First-principles data

## RuMn3Cu3CaO12 (space group No. 148)
r²SCAN+U results
ΔHf: -1.64 eV atom⁻¹

## NbMo3 (space group P4/mmm)
r2SCAN results
plasma frequency: 7.46 eV
rms band velocity at the Fermi level: 8.73 ×10⁵ m/s
ρλ: 8.23 ×10⁻¹⁶ Ω m²
lowest free-carrier plasma energy: 7.43 eV
Drude plasma energy (maximum over directions): 7.51 eV
figure of merit ρλ along the optimal transport axis: 8.23 ×10⁻¹⁶ Ω m²

## Re2Cs3OF10 (space group No. 139)
HSE06 results
calculated band gap Eg: 1.80 eV

## Mo2Co3Ni (space group P-6m2)
AM05 results
density of states within about 0.2 eV of the Fermi energy: 1.354 states/eV per atom
spin polarization near the Fermi level: -25.73 %
largest atomic spin magnetic moment: 1.182 Bohr magnetons

## SnHfRu2 (space group No. 123)
r2SCAN results
DOS(EF) (with SOC): 0.05 per eV per atom

## RhMn3H (space group No. 115)
r²SCAN, by a search for non-collinear orders results
total magnetic moment allowing for noncollinear order: 0.00 μB per formula unit

## ZnAuPdMg (110) (space group No. 216), 13.3 Å thick
HSE06 results
calculated band gap Eg: 0.00 eV

## rhombohedral Pt3Te4(0001) grown on tetragonal LaCuOS(001)
r²SCAN+rVV10 results
shortest interatomic distance across the interface: 2.46 Å
interface dipole: 0.29 eV

## Cu3MgLa2Ge4 (space group No. 115)
r2SCAN results
colour parameter L*: 77
a* value: 0.00
color parameter b*: 0.00
metric chroma C*ab: 1

## SnPb3Te4 (space group No. 31)
r²SCAN+rVV10 shifted to the HSE06 gap results
refractive index na at 589 nm: 3.64
refractive index along the b axis at 589 nm: 4.20
refractive index nc at 589 nm: 5.98

## Sn2Au3Sb2 (space group No. 12)
r²SCAN+rVV10 results
imaginary part of the dielectric constant due to interband transitions at 0.5 eV: 85
imaginary part of the dielectric constant due to interband transitions at 0.75 eV: 56
imaginary part of the dielectric constant due to interband transitions at 1 eV: 46
imaginary part of the dielectric constant due to interband transitions at 1.25 eV: 41
imaginary part of the dielectric constant due to interband transitions at 1.5 eV: 33
imaginary part of the dielectric constant due to interband transitions at 2 eV: 27

## ScMg4Ca3 (110) (space group No. 123), 13.4 Å thick
r2SCAN results
electron work function: 3.26 eV

## Zr3ScTe4 (space group No. 164)
r²SCAN+rVV10 results
bulk modulus: 93 GPa

## Sn4Pd3 (100) (space group No. 12), terminated by a half-occupied layer of Sn, with Pd beneath and, on the other side, terminated by a half-occupied layer of Sn, with Sn and Pd beneath
r2SCAN results
mean surface energy γ: 0.97 J/m2
isotropic part of the mean tensile surface stress: 0.7 N/m

## CuCdVO4 (space group Cmcm)
r2SCAN results
calculated aV (lowest direct gap): 1.08 eV
K: 109 GPa

## AgGdPbSe3 (space group No. 11)
r²SCAN+rVV10 results
Bader partial charge averaged over Ag sites: 0.17 e
Bader partial charge averaged over Pb sites: 1.04 e
Bader partial charge averaged over Gd sites: 1.83 e
Bader partial charge averaged over Se sites: -1.01 e

## GaZn3Pt4Y2 (space group No. 115)
r2SCAN results
plasma frequency: 4.93 eV
rms band velocity at the Fermi level: 6.07 ×10⁵ m/s
ρλ: 12.8 ×10⁻¹⁶ Ω m²
lowest free-carrier plasma energy: 4.48 eV
Drude plasma energy (maximum over directions): 5.13 eV
figure of merit ρλ along the optimal transport axis: 11.2 ×10⁻¹⁶ Ω m²

## Pd2CeGeSi (space group No. 107)
r2SCAN results
net magnetic moment μ: 0.00 μB per atom

## LaNiAl4Ge2 (space group R-3m), +2% biaxial strain in the (0001) plane, other dimensions held
r2SCAN results
lowest zone-centre optic mode frequency (negative when imaginary): 77.96 cm⁻¹

## Na2PmYTe4 (space group P2/m)
r²SCAN+rVV10 results
V/N: 31.8 Å³ per atom

## Sn2CdSrO6 (space group No. 146)
TASK results
direction-averaged hole mass mh (harmonic mean): 2.455 m₀

## amorphous Sb21Ga6Te73
a learned potential results
density: 5.910 g/cm³
total atomic number density: 28.961 atoms/nm³
average coordination: 2.992

## Al2MgTeSeS2 (space group No. 160)
r²SCAN+rVV10 results
G-modulus: 20 GPa
elastic modulus (E): 51 GPa

## C7H16F3NO3S (space group No. 2)
r²SCAN+rVV10 results
hydrostatic pressure coefficient of the energy gap: 292 meV/GPa
calculated dE_g/d ln V: -2.91 eV
calculated aV (lowest direct gap): -2.99 eV
K: 10.0 GPa

## Ba2Ag2HfSe5 (space group C2/m)
HSE06 results
calculated band gap Eg: 0.90 eV

## AuSb3Se3 (space group No. 11)
r²SCAN+rVV10 results
Au 5d PDOS per atom integrated over occupied states: 9.6
occupied Au 5d band center relative to the Fermi level: -5.19 eV
Sb 5s PDOS per atom integrated over occupied states: 1.8
occupied Sb 5s band center relative to the Fermi level: -9.01 eV
Sb 5p PDOS per atom integrated over occupied states: 2.9
occupied Sb 5p band center relative to the Fermi level: -3.92 eV

## C5H5CoN5O3 (space group No. 2)
r²SCAN+rVV10 results
second-order elastic constant C45: 2.2 GPa
second-order elastic constant C46: -5.9 GPa
second-order elastic constant C56: -5.7 GPa

## Hg3CaCs4F12 (space group No. 229)
r²SCAN shifted to the HSE06 gap results
zero-frequency electronic refractive index: 1.63
ion-clamped dielectric constant: 2.65
refractive index at a wavelength of 589 nm: 1.65
Vd: 39
direct absorption edge (α = 1 μm⁻¹): 4.84 eV
calculated onset energy in excess of the band gap Eg: 1.63 eV

## Pt3Ba (10-10) (space group No. 166), 6.6 Å thick
HSE06 results
remark: doubtful: it includes the strain energy of another functional's geometry
specific surface energy: 1.40 J/m2

## BaNa4Br6 (space group No. 63)
r²SCAN+rVV10 results
dNN(Na–Br): 2.86 Å
dNN(Ba–Br): 3.19 Å

## zircon-type ScPO4 (space group I41/amd)
vdW-DF-cx results
remark: doubtful: it includes the strain energy of another functional's geometry
ΔHf: -3.05 eV atom⁻¹

## Rh2VTa (space group No. 123)
r²SCAN+SOC results
density of states within about 0.4 eV of the Fermi energy: 0.938 states/eV per atom
enthalpy of mixing ΔH_mix from the P4/mmm end members VRh and TaRh: -9.846 meV per atom